## Ba2NiPtN [P4/mmm, #123]
r2SCAN results
unit cell volume (Z = 1): 113.5 Å³

## La4IrIn2 [C2/m]
r2SCAN results
unit cell volume (14 atoms): 444.5 Å³
volume per atom: 31.75 Å³

## MoSnO4 [P213, #198]
CHGNet 0.3.0 (machine-learned potential) results
unit cell volume (Z = 4): 440.0 Å³
volume per atom: 18.33 Å³

## PbTi2SnO6 [Fm-3m, #225]
SevenNet-0 (machine-learned potential) results
unit cell volume (40 atoms): 497.1 Å³
volume per atom: 12.43 Å³

## Y8PtTe4S3 [R-3m]
r2SCAN+rVV10 results
unit cell volume (hexagonal axes): 1223 Å³
number of atoms in the cell: 48

## Hg2InAlCl4 [Cm, #8]
r2SCAN+rVV10 results
unit cell volume: 467.8 Å³
number of formula units Z: 2
volume per atom: 29.24 Å³

## InGa4P2Bi3 [Imm2, #44]
r2SCAN results
unit cell volume: 554.6 Å³
number of formula units Z: 2
volume per atom: 27.73 Å³

## LiTi3S6 [P-3m1, #164]
GFN1-xTB (tight binding) results
remark: doubtful: it relaxed to a cell whose proportions differ from the given one's by over 8%
unit cell volume (Z = 1): 160.2 Å³